First-principles data

At the DFT-r2SCAN level, Sr2AuN [Cmcm, #63] shows an E_above_hull of 3 meV/atom, a cohesive energy per atom of 3.70 eV atom⁻¹, a density of states at the Fermi energy of 0.08 per eV per atom, an unrenormalised electronic heat capacity coefficient of 0.76 mJ/(mol K²), a ρ of 6.82 g/cm3 and an E_form (SOC) of -0.730 eV atom⁻¹.
At the DFT-r2SCAN level, V6Mo5Sb [Immm, #71] shows an E_above_hull of 48 meV/atom, a cohesive energy per atom of 5.03 eV atom⁻¹, a density of states at the Fermi energy of 0.60 per eV per atom, an unrenormalised electronic heat capacity coefficient of 17.0 mJ/(mol K²), a ρ of 8.54 g/cm3 and an E_form (SOC) of -0.133 eV atom⁻¹.
At the DFT-r2SCAN level, Nb3V5Ir4B8 [Pm, #6] shows an E_above_hull of 81 meV/atom, a cohesive energy per atom of 6.78 eV atom⁻¹, a density of states at the Fermi energy of 0.51 per eV per atom, an unrenormalised electronic heat capacity coefficient of 24.2 mJ/(mol K²), a ρ of 10.64 g/cm3 and an E_form (SOC) of -0.751 eV atom⁻¹.
At the r2SCAN+rVV10 level, La6AlTe5 [C2/m, #12] shows an E_above_hull of 6 meV/atom, a cohesive energy per atom of 5.08 eV atom⁻¹, a density of states at the Fermi energy of 0.50 per eV per atom, an unrenormalised electronic heat capacity coefficient of 14.0 mJ/(mol K²), a ρ of 6.13 g/cm3 and an E_form (SOC) of -1.602 eV atom⁻¹.
At the DFT-r2SCAN level, Mn2Ni5Zn2 [C2/m] shows an E_above_hull of 89 meV/atom, a cohesive energy per atom of 3.80 eV atom⁻¹, a density of states at the Fermi energy of 0.40 per eV per atom, an unrenormalised electronic heat capacity coefficient of 8.37 mJ/(mol K²) and a ρ of 8.36 g/cm3.
At the DFT-r2SCAN level, ThCu4Si3 [P4/mmm] shows an E_above_hull of 24 meV/atom, a cohesive energy per atom of 4.82 eV atom⁻¹, a density of states at the Fermi energy of 0.25 per eV per atom, an unrenormalised electronic heat capacity coefficient of 4.80 mJ/(mol K²), a ρ of 7.64 g/cm3 and an E_form (SOC) of -0.379 eV atom⁻¹.
According to r2SCAN+U, CaNi7O12 [Im-3, #204] has an E_above_hull of 72 meV/atom, a density of states at the Fermi energy of 0.15 per eV per atom, an unrenormalised electronic heat capacity coefficient of 7.0 mJ/(mol K²) and a ρ of 5.81 g/cm3.
At the r2SCAN+rVV10 level, GaZr2Te4 [P2/m] shows an E_above_hull of 111 meV/atom, a cohesive energy per atom of 4.39 eV atom⁻¹, a density of states at the Fermi energy of 0.40 per eV per atom, an unrenormalised electronic heat capacity coefficient of 6.58 mJ/(mol K²), a ρ of 5.88 g/cm3 and an E_form (SOC) of -0.807 eV atom⁻¹.
At the r2SCAN+rVV10 level, BaFeB [P4/nmm, #129] shows an E_above_hull of 193 meV/atom, a cohesive energy per atom of 4.52 eV atom⁻¹, a density of states at the Fermi energy of 0.61 per eV per atom, an unrenormalised electronic heat capacity coefficient of 4.35 mJ/(mol K²) and a ρ of 5.11 g/cm3.
According to DFT-r2SCAN, ZrCo3Ga2 [P-3m1, #164] has an E_above_hull of 36 meV/atom, a cohesive energy per atom of 4.58 eV atom⁻¹, a density of states at the Fermi energy of 0.28 per eV per atom, an unrenormalised electronic heat capacity coefficient of 3.96 mJ/(mol K²) and a ρ of 8.52 g/cm3.
According to DFT-r2SCAN, LaFe2Al3 [Cmcm, #63] has an E_above_hull of 51 meV/atom, a cohesive energy per atom of 4.34 eV atom⁻¹, a density of states at the Fermi energy of 0.57 per eV per atom, an unrenormalised electronic heat capacity coefficient of 8.04 mJ/(mol K²) and a ρ of 5.10 g/cm3.
At the DFT-r2SCAN level, Sc2HfAlN [P4/mmm, #123] shows an E_above_hull of 63 meV/atom, a cohesive energy per atom of 5.64 eV atom⁻¹, a density of states at the Fermi energy of 0.49 per eV per atom, an unrenormalised electronic heat capacity coefficient of 5.80 mJ/(mol K²), a ρ of 6.08 g/cm3 and an E_form (SOC) of -1.084 eV atom⁻¹.
According to r2SCAN+rVV10, Ta2PtSe6 [C2/m, #12] has an E_above_hull of 66 meV/atom, a cohesive energy per atom of 5.05 eV atom⁻¹, a density of states at the Fermi energy of 0.31 per eV per atom, an unrenormalised electronic heat capacity coefficient of 6.48 mJ/(mol K²), a ρ of 8.49 g/cm3 and an E_form (SOC) of -0.712 eV atom⁻¹.
According to DFT-r2SCAN, RuIr5Ga6 [Immm, #71] has an E_above_hull of 0.0 meV/atom, a cohesive energy per atom of 5.38 eV atom⁻¹, a density of states at the Fermi energy of 0.15 per eV per atom, an unrenormalised electronic heat capacity coefficient of 4.2 mJ/(mol K²), a ρ of 14.92 g/cm3 and an E_form (SOC) of -0.443 eV atom⁻¹.
According to r2SCAN+rVV10, Mn2CrTe4 [Imma, #74] has an E_above_hull of 53 meV/atom, a cohesive energy per atom of 3.40 eV atom⁻¹, a density of states at the Fermi energy of 0.33 per eV per atom, an unrenormalised electronic heat capacity coefficient of 5.53 mJ/(mol K²), a ρ of 6.24 g/cm3 and an E_form (SOC) of -0.439 eV atom⁻¹.
According to r2SCAN+rVV10, CoThI [P-3m1, #164] has an E_above_hull of 9 meV/atom, a cohesive energy per atom of 5.00 eV atom⁻¹, a density of states at the Fermi energy of 0.24 per eV per atom, an unrenormalised electronic heat capacity coefficient of 1.71 mJ/(mol K²), a ρ of 8.42 g/cm3 and an E_form (SOC) of -0.734 eV atom⁻¹.